{"formula": "NaGa2AlF6", "sg": "Fm-3m", "xc": "r2SCAN", "net magnetisation per formula unit [μ_B]": 0.00}
{"formula": "monoclinic Li4Sr3Si2N6", "sg": "Cm, No. 8", "xc": "r2SCAN", "magnetic moment per formula unit [μB]": 0.00}
{"formula": "orthorhombic Ti2CN4", "sg": "Pnma, No. 62", "xc": "r²SCAN+rVV10", "total spin moment [μB/formula unit]": 0.00}
{"formula": "Hf3O4", "sg": "Cmc21", "xc": "r2SCAN", "remark": "the magnetic order is undecided", "total spin moment [μB per formula unit]": 0.23}